Simulation summary

Ti5W3C2N2 (space group C2) / r2SCAN / unit cell volume (Z = 2) 303.4 Å³
orthorhombic Sr₈Cu₃In₄N₅ (space group Immm) / r2SCAN / unit cell volume 896.8 Å³ / number of formula units Z 2 / volume per atom 22.42 Å³
cubic La₃Au₃As₄ (space group I4̄3d) / PBEsol / unit cell volume (40 atoms) 916.1 Å³ / volume per atom 22.90 Å³
cubic MoC (space group Fm-3m) / AM05 / unit cell volume (8 atoms) 81.33 Å³
tetragonal CaNiSiN (space group P4/nmm) / r2SCAN / unit cell volume 111.3 Å³ / number of atoms in the cell 8
Cu (space group Fm-3m) / PBE / unit cell volume (4 atoms) 47.91 Å³
triclinic PN₂H (space group P1) / r2SCAN / unit cell volume (Z = 5) 279.4 Å³ / volume per atom 13.97 Å³
cubic antiperovskite Ni₃GaN / r2SCAN / unit cell volume (Z = 1) 52.50 Å³ / volume per atom 10.50 Å³
orthorhombic YTiAg₄ (space group Cmmm) / SCAN / unit cell volume (12 atoms) 226.6 Å³
monoclinic TiHf₂NbO₈ (space group C2/m) / PBE / unit cell volume 292.1 Å³ / number of atoms in the cell 24
tetragonal ZnZrN₂ (space group I4̄2d) / PET-OMat-S (machine-learned potential) / unit cell volume (16 atoms) 223.5 Å³
hexagonal CuAg (space group P6̄m2) / HSE06 / unit cell volume (Z = 1) 30.22 Å³
Ti3Pd2 (space group I4/mmm) / revTPSS / unit cell volume (Z = 2) 156.4 Å³
trigonal Mn₂Ga₂S₅ (space group P3̄m1) / r2SCAN / unit cell volume 182.6 Å³ / number of formula units Z 1
CuPt-type Ga₂AsSb / PET-OMAD-S (machine-learned potential) / unit cell volume (hexagonal axes, 12 atoms) 307.0 Å³
tetragonal PtBe₂ (space group I4/mmm) / r2SCAN / unit cell volume 62.46 Å³ / number of atoms in the cell 6
BaZrSb (space group P4/nmm) / r2SCAN / unit cell volume (Z = 2) 203.7 Å³
tetragonal Mn₁₀FeGe₉N₂₀ (space group I4̄) / r2SCAN / unit cell volume (80 atoms) 932.0 Å³
hexagonal Cr₃Mn₃Pt₂ (space group P6̄m2) / MACE-MPA-0 (machine-learned potential) / unit cell volume (Z = 1) 105.7 Å³
rock-salt MgSe / HSE06+D3 / unit cell volume 155.1 Å³ / number of atoms in the cell 8 / volume per atom 19.39 Å³
hexagonal Cs₂CaYBr₆ (space group P6̄m2) / r²SCAN+rVV10 / unit cell volume (Z = 2) 707.6 Å³
monoclinic BaSb₂P (space group C2/m) / HSE06 / unit cell volume (Z = 4) 515.8 Å³
orthorhombic MgZnSe₂ (space group Cmmm) / r2SCAN / unit cell volume 410.0 Å³ / number of atoms in the cell 16
cubic Cs₂KMnF₆ (space group Fm3̄m) / vdW-DF3-opt2 / unit cell volume (Z = 4) 730.0 Å³
c-Zr3N4 (space group I-43d) / r2SCAN / unit cell volume (Z = 4) 311.4 Å³
In4PAsSb2 (space group R3m) / PBEsol / unit cell volume (hexagonal axes, 24 atoms) 734.2 Å³ / volume per atom 30.59 Å³
trigonal La₈PbC (space group P3̄1m) / r2SCAN / unit cell volume 333.0 Å³ / number of atoms in the cell 10 / volume per atom 33.30 Å³
tetragonal Pb₃Hg₂S₃Te₂ (space group I4̄m2) / r2SCAN / unit cell volume 715.2 Å³ / number of atoms in the cell 20 / volume per atom 35.76 Å³
hexagonal Na₂Be₂AsSb (space group P6̄m2) / SCAN / unit cell volume (6 atoms) 124.9 Å³ / volume per atom 20.82 Å³
tetragonal Rh₃AuAl₄ (space group P4/mmm) / PET-OMat-S (machine-learned potential) / unit cell volume 114.3 Å³ / number of formula units Z 1
tetragonal VWO₅ (space group I4mm) / LDA / unit cell volume (Z = 2) 225.7 Å³
CsWIF6 (space group R3m) / r2SCAN / unit cell volume (hexagonal axes) 711.5 Å³ / number of atoms in the cell 27